According to r2SCAN meta-GGA, O12Tl3U4 (P4/mmm, no. 123) has a site magnetic moment (max.) of 0.89 Bohr magnetons, a μ_0M_s of 0.00 T, an absolute value of the spin polarization at E_F of 0.0 % and an energetic preference for ferromagnetism over the lowest-lying alternative ordering of -8 meV per magnetic atom. At the r2SCAN meta-GGA level, CrI3Tl (C2/c, no. 15) shows a site magnetic moment (max.) of 3.68 Bohr magnetons, a μ_0M_s of 0.00 T and an energetic preference for ferromagnetism over the lowest-lying alternative ordering of -9 meV per magnetic atom. According to r2SCAN meta-GGA, Ni2O6TeZn (R3, no. 146) has a site magnetic moment (max.) of 1.62 Bohr magnetons, a μ_0M_s of 0.00 T and an energetic preference for ferromagnetism over the lowest-lying alternative ordering of -31 meV per magnetic atom. At the r2SCAN+U+rVV10 level, vanadium dichloride (Pnnm, no. 58) shows a site magnetic moment (max.) of 2.48 Bohr magnetons, a μ_0M_s of 0.00 T and an energetic preference for ferromagnetism over the lowest-lying alternative ordering of -4 meV per magnetic atom.